DFT results

crystal; symmetry; system; theory; remark; result; experimental value
IrRuO4; P21; 2 + 2 superlattice; PBEsol+DMFT; -; electronic heat capacity coefficient γ 13.962 mJ/(mol K²); -
Sc2TeS2; Immm; -; r2SCAN+rVV10; -; "vibrational entropy (50 K) 19.5 J/(mol K); vibrational entropy (100 K) 52.5 J/(mol K); vibrational entropy (200 K) 113.5 J/(mol K); vibrational entropy (298 K) 157.0 J/(mol K); vibrational entropy (600 K) 240.5 J/(mol K); vibrational entropy (1000 K) 303.0 J/(mol K)"; -
t-selenium (Se); -; -; r2SCAN+rVV10; -; "isochoric heat capacity (50 K) 11.0 J/(mol K); isochoric heat capacity (100 K) 18.2 J/(mol K); isochoric heat capacity (200 K) 22.8 J/(mol K); isochoric heat capacity (298 K) 23.9 J/(mol K); isochoric heat capacity (600 K) 24.7 J/(mol K); isochoric heat capacity (1000 K) 24.8 J/(mol K)"; heat capacity 25.3 J/(mol K) (hexagonal, 293 K)
Ti6IrCo; I4/mmm; -; PBEsol+DMFT; -; electronic heat capacity coefficient γ 36.032 mJ/(mol K²); -
MgCo2AsP; I4mm; -; PBEsol+DMFT; -; electronic heat capacity coefficient γ 9.200 mJ/(mol K²); -
Sr6CaHf(BO3)6; R-3; -; r2SCAN; -; "vibrational entropy (50 K) 48 J/(mol K); vibrational entropy (100 K) 179 J/(mol K); vibrational entropy (200 K) 429 J/(mol K); vibrational entropy (298 K) 627 J/(mol K); vibrational entropy (600 K) 1062 J/(mol K); vibrational entropy (1000 K) 1434 J/(mol K)"; -
MoCu3; Fm-3m; -; PBEsol+DMFT; -; electronic heat capacity coefficient γ 9.788 mJ/(mol K²); -
YAu2Ga2; P4/nmm; -; r2SCAN; -; "energy above hull 0.0 meV/atom; cohesive energy 4.00 eV/atom; states at Fermi level 0.41 per eV per atom; unenhanced Sommerfeld coefficient 4.80 mJ/(mol K²); density 10.56 g/cm³; formation energy with spin-orbit coupling -0.694 eV/atom"; -
TiNi2Te3; P21/m; -; PBEsol+DMFT; -; electronic heat capacity coefficient γ 18.624 mJ/(mol K²); -
NiAlSi; R-3m; -; r2SCAN; -; "energy above hull 60 meV/atom; cohesive energy 4.77 eV/atom; states at Fermi level 0.29 per eV per atom; unenhanced Sommerfeld coefficient 2.04 mJ/(mol K²); density 4.58 g/cm³"; -
RuIr3Co2; P-1; -; PBEsol+DMFT; not the ground state; electronic heat capacity coefficient γ 28.374 mJ/(mol K²); -
Li2Ag4InGa; P4/mmm; -; r2SCAN; -; "energy above hull 0.0 meV/atom; cohesive energy 2.69 eV/atom; states at Fermi level 0.27 per eV per atom; unenhanced Sommerfeld coefficient 5.12 mJ/(mol K²); density 7.83 g/cm³"; -
Ru2VO6; P42/mnm; -; PBEsol+DMFT; -; electronic heat capacity coefficient γ 18.666 mJ/(mol K²); -
SrRh5P2; Immm; -; PBEsol+DMFT; -; electronic heat capacity coefficient γ 9.320 mJ/(mol K²); -
Rh7IrPt4; P-3m1; -; r2SCAN; -; "energy above hull 21 meV/atom; cohesive energy 5.67 eV/atom; states at Fermi level 1.43 per eV per atom; unenhanced Sommerfeld coefficient 40.3 mJ/(mol K²); density 16.38 g/cm³; cohesive energy with spin-orbit coupling 5.33 eV/atom"; -
cubic perovskite cesium magnesium fluoride (CsMgF3); -; -; r2SCAN, quasi-harmonic to first order, at constant pressure, with the electrons' part, if any; -; heat capacity at constant pressure at 300 K by r2SCAN 116.5 J/(mol K); -